compound	space group	theory	result
B2NP	P3m1	GGA-PBE	unit cell volume 35.41 Å³; number of atoms in the cell 4
CeZr2Pb	Cmcm	r²SCAN	volume of the unit cell 447.4 Å³; number of atoms in the cell 16
LaAlS3	Pm-3m	DFT-LDA	cell volume V (Z = 1) 96.60 Å³
WTaHgS4	Amm2	HSE	volume of the unit cell 759.1 Å³; number of atoms in the cell 28
NiLa2Sb	Pnma	GGA-PBEsol	unit cell volume (Z = 4) 424.5 Å³
Zr14Nb3C16O2	P-3m1	r²SCAN	conventional cell volume (35 atoms) 441.3 Å³
Bi2Ag2PbCa	Cm	GGA-PBEsol	cell volume (Z = 2) 313.3 Å³; volume per atom 26.11 Å³
ZnRh2Ir	I4/mmm	r²SCAN	unit cell volume (8 atoms) 109.6 Å³; volume per atom 13.70 Å³
cubic SnBaO3	-	optB86b-vdW	unit cell volume 71.30 Å³; number of atoms in the cell 5; volume per atom 14.26 Å³
Gd2HfO5	Pnma	r²SCAN	cell volume (Z = 4) 470.7 Å³
AlInMgO4	C2/m	r2SCAN+rVV10	cell volume (28 atoms) 308.8 Å³
CdMgCa3O5	P1	r²SCAN	conventional cell volume (Z = 2) 254.4 Å³
TiGeAs	P4/nmm	r²SCAN	volume of the unit cell (Z = 2) 99.48 Å³
InAl3GaBP6	Cm	HSE	conventional cell volume (24 atoms) 470.6 Å³
enargite-type Cu3PS4	-	HSE	unit cell volume 281.6 Å³; number of formula units Z 2
BiIr3TiHf2Sb2	I-4m2	r²SCAN	conventional cell volume 373.3 Å³; number of formula units Z 2
InYN2	P3m1	SevenNet-0 (machine-learned potential)	volume of the unit cell (Z = 3) 207.3 Å³
Ga5N2PSbAs	Cm	GGA-PBEsol	unit cell volume (20 atoms) 353.9 Å³; volume per atom 17.69 Å³
Cd2Mg4YLa	P4/mmm	SevenNet-0 (machine-learned potential)	cell volume V 192.9 Å³; number of formula units Z 1
ZrYP2	R-3m	optB88-vdW	unit-cell volume (hexagonal axes, Z = 3) 246.0 Å³
Sn4AgAuPd4	Pm	r²SCAN	unit-cell volume (10 atoms) 194.8 Å³; volume per atom 19.48 Å³
La2Mn3O6	P-1	r2SCAN+U	volume of the unit cell 176.1 Å³; number of atoms in the cell 11; volume per atom 16.01 Å³
ULi3N3	I4mm	r²SCAN	cell volume (14 atoms) 169.7 Å³
AlB2-type VB2	P6/mmm	OFR2	unit cell volume (3 atoms) 23.29 Å³; volume per atom 7.762 Å³
Nb2Hf3Ge3	P6_3/mcm	r²SCAN	unit-cell volume (Z = 2) 289.8 Å³
CrCaH6	R-3	GGA-PBEsol	conventional cell volume (hexagonal axes, 24 atoms) 185.6 Å³
RbSnInF6	P1	GGA-PBEsol	cell volume V (Z = 1) 163.1 Å³
InSCl	R3m	r2SCAN+rVV10	unit cell volume (hexagonal axes, 9 atoms) 221.0 Å³
Co5FeSc6	Immm	r²SCAN	unit cell volume (Z = 2) 375.8 Å³
Sr3SSe2	P-3m1	vdW-DF3-opt2	volume of the conventional unit cell 174.6 Å³; number of atoms in the cell 6; volume per atom 29.10 Å³
In2Na2GeSe6	Cc	HSEsol	unit cell volume (Z = 4) 1255 Å³; volume per atom 28.53 Å³
ScIr2AgB2	Cmmm	GGA-PBEsol	cell volume (12 atoms) 161.1 Å³; volume per atom 13.43 Å³